Crystal	Space group	Theory	Superconducting temperature by isotropic Eliashberg theory in r2SCAN [K]
La2AcIn	P4/mmm	isotropic Eliashberg theory in r2SCAN	12.9